At the r2SCAN+U level, the (001) surface plane of nickel selenite (NiSeO3) (Pnma, orthorhombic) shows a surface energy per unit area of 0.41 J m-2.
According to r²SCAN, the (001) surface plane of V2SiO5 (Fddd, orthorhombic) (remark: may be polar) has a surface energy per unit area of 2.21 J m-2.
At the r²SCAN level, the (011) surface plane of barium uranium titanium oxide (BaUTiO6) (P21/c, monoclinic) (Ba-terminated, with O, O and TiO beneath) shows a surface energy per unit area of 0.86 J m-2.
At the r²SCAN level, the (100) surface plane of ω-Al7Cu2Fe (Cu-terminated, with 2 Al beneath) shows a surface energy per unit area of 1.76 J m-2.
At the r²SCAN level, the (210) surface plane of half-Heusler PtHoSb shows a surface energy per unit area of 1.35 J m-2.
At the r²SCAN level, the (101) surface plane of AuHgTeF (P21/m, monoclinic) shows a surface energy per unit area of 0.17 J m-2.
At the r²SCAN level, the (10-11) surface of TaMn3 (P3m1) shows a surface energy per unit area of 2.46 J m-2.
At the GGA-PBEsol level, the (011) surface of Lu8O11 (Cc) shows a surface energy per unit area of 1.02 J m-2.
At the HSE level, the (110) surface of Cr3Pd2 (I4/mmm) (3.9 Å film) (remark: doubtful: it includes the strain energy of another functional's geometry) shows a surface energy per unit area of 1.88 J m-2.
According to r²SCAN, the (112) surface plane of Mg2AsBr (I-42d, tetragonal) has a surface energy per unit area of 0.45 J m-2.
At the r²SCAN level, the (210) surface plane of B1 magnesium sulfide (MgS-terminated, with MgS beneath) shows a surface energy per unit area of 0.77 J m-2.
At the MACE-MPA-0 (machine-learned potential) level, the (110) surface plane of VRuIrGa intermetallic (F-43m, cubic) (6.4 Å thick layer) shows a surface energy per unit area of 1.82 J m-2.
At the r²SCAN level, the (110) surface plane of naldrettite (Pd2Sb) shows a surface energy per unit area of 0.95 J m-2.
At the r²SCAN level, the (310) surface plane of Na2AuBi intermetallic (Cmcm, orthorhombic) shows a surface energy per unit area of 0.36 J m-2.
At the DFT-LDA level, the (100) surface plane of VMo4 intermetallic (C2/m, monoclinic) (6.3 Å thick layer) (remark: doubtful: it includes the strain energy of another functional's geometry) shows a surface energy per unit area of 3.36 J m-2.
At the r²SCAN level, the (100) surface plane of cesium manganese iridium fluoride (Cs12MnIr3F28) (Immm, orthorhombic) shows a surface energy per unit area of 0.21 J m-2.
At the r²SCAN level, the (11-20) surface of Sm3WO6Cl3 (P63/m) shows a surface energy per unit area of 0.60 J m-2.
According to r2SCAN+rVV10, the (10-10) surface plane of cesium scandium chloride (CsScCl3) (P63/mmc, hexagonal) (CsCl-terminated, with 2 Cl beneath) has a surface energy per unit area of 0.21 J m-2.
According to r²SCAN, the (100) surface plane of thorium osmium telluride (Th3OsTe2) (Pnma, orthorhombic) has a surface energy per unit area of 0.68 J m-2.
At the r²SCAN level, the (001) surface plane of VP2O7 (C2/c, monoclinic) shows a surface energy per unit area of 0.83 J m-2.
At the PET-OMat-S (machine-learned potential) level, the (100) surface of CaAgCuSi2 (I-4m2) (4.1 Å film) shows a surface energy per unit area of 0.94 J m-2.
According to r²SCAN, the (010) surface plane of La6PtAg5 intermetallic (Cmmm, orthorhombic) (Ag-terminated, with Ag and 2 La beneath) has a surface energy per unit area of 0.77 J m-2.
According to r²SCAN, the (100) surface plane of AlBeMgAgTe4 (Pc, monoclinic) has a surface energy per unit area of 0.32 J m-2.
At the r2SCAN+rVV10 level, the (11-1) surface plane of HgAg2GeTeSe3 (Cm, monoclinic) (remark: perhaps lowered by a distortion) shows a surface energy per unit area of 0.38 J m-2.
According to GGA-PBEsol, the (010) surface plane of Cu2SiS3 (Imm2, orthorhombic) (10.8 Å thick layer) has a surface energy per unit area of 0.33 J m-2.
At the r²SCAN level, the (101) surface of Cu2O (P43212) (3.5 Å film) (remark: doubtful: the cells may differ in a second way, such as a distortion that only some of them made, so their differences needn't come from the stated change) shows a surface energy per unit area of 0.56 J m-2.
According to HSE, the (110) surface plane of rutile molybdenum dioxide (P42/mnm, tetragonal) (13.9 Å thick layer) (remark: doubtful: it includes the strain energy of another functional's geometry) has a surface energy per unit area of 1.33 J m-2.
According to r²SCAN, the (10-10) surface plane of zirconium lead selenide (Zr5Pb3Se) (P63/mcm, hexagonal) (Pb-terminated, with Zr beneath) has a surface energy per unit area of 1.45 J m-2.
At the DFT-LDA level, the (001) surface plane of ScRu4Sn6 intermetallic (I-42m, tetragonal) (4.9 Å thick layer) (remark: doubtful: it includes the strain energy of another functional's geometry) shows a surface energy per unit area of 1.71 J m-2.
At the r²SCAN level, the (110) surface plane of SrAlO4B (Pccn, orthorhombic) (O-terminated, with O beneath) shows a surface energy per unit area of 0.68 J m-2.
According to r²SCAN, the (100) surface plane of cesium lithium zinc oxide (CsLiZn3O4) (Cm, monoclinic) (remark: may be polar) has a surface energy per unit area of 0.54 J m-2.
At the r²SCAN level, the (10-10) surface plane of samarium titanium antimonide (Sm3TiSb5) (P63/mcm, hexagonal) shows a surface energy per unit area of 0.55 J m-2.